DFT results

formula; space group; system; functional; electronic specific-heat coefficient γ [mJ/(mol K²)]
intermetallic Ti₂Au; I4/mmm; -; PBEsol+DMFT; 3.291
1T-palladium diselenide (PdSe2); -; pressurized to 2 GPa; PBEsol+DMFT; 3.081
intermetallic AuNi₂Sn; P4/mmm; -; PBEsol+DMFT; 6.044
Hf3Zr3RuSb2; P-62m; -; PBEsol+DMFT; 22.518